{"compound": "PtAu8", "space_group": "I4/mmm, no. 139", "method": "r2SCAN meta-GGA", "average Bader volume of Pt [Å3]": 17.4, "average Bader volume of Au [Å3]": 17.2}
{"compound": "Sc2RuZn2", "space_group": "I4/mmm, no. 139", "method": "r2SCAN meta-GGA", "average Bader volume of Sc [Å3]": 11.1, "average Bader volume of Ru [Å3]": 24.8, "average Bader volume of Zn [Å3]": 18.9}
{"compound": "ZnInBr3", "space_group": "P1, no. 1", "method": "r2SCAN+rVV10", "average Bader volume of Zn [Å3]": 13.3, "average Bader volume of In [Å3]": 33.5, "average Bader volume of Br [Å3]": 35.8}
{"compound": "Sc2Ge5", "space_group": "Pmmn, no. 59", "method": "r2SCAN meta-GGA", "average Bader volume of Sc [Å3]": 11.3, "average Bader volume of Ge [Å3]": 21.3}
{"compound": "Li4FeN2", "space_group": "P-1, no. 2", "method": "r2SCAN meta-GGA", "average Bader volume of Li [Å3]": 3.6, "average Bader volume of Fe [Å3]": 21.8, "average Bader volume of N [Å3]": 23.8}
{"compound": "C11H14ClN3O3S", "space_group": "P-1, no. 2", "method": "r2SCAN+rVV10", "average Bader volume of C [Å3]": 9.8, "average Bader volume of H [Å3]": 4.1, "average Bader volume of O [Å3]": 18.0, "average Bader volume of N [Å3]": 12.9, "average Bader volume of S [Å3]": 22.6, "average Bader volume of Cl [Å3]": 34.6}
{"compound": "Sr4CeTh3P8", "space_group": "R-3m", "method": "r2SCAN+rVV10", "average Bader volume of Sr [Å3]": 19.4, "average Bader volume of Ce [Å3]": 20.1, "average Bader volume of Th [Å3]": 22.4, "average Bader volume of P [Å3]": 33.8}
{"compound": "W3MoTe2Se6", "space_group": "P-6m2, no. 187", "method": "r2SCAN+rVV10", "average Bader volume of W [Å3]": 15.0, "average Bader volume of Mo [Å3]": 14.1, "average Bader volume of Te [Å3]": 27.8, "average Bader volume of Se [Å3]": 24.6}